| compound | space group | method | result |
|---|---|---|---|
| Pb2AsI | Amm2, orthorhombic | rev-vdW-DF2 | cell volume V 263.8 Å³; number of formula units Z 2 |
| Ta3CB2 | Amm2, orthorhombic | r2SCAN meta-GGA | volume of the conventional unit cell 289.1 Å³; number of formula units Z 4; volume per atom 12.05 Å³ |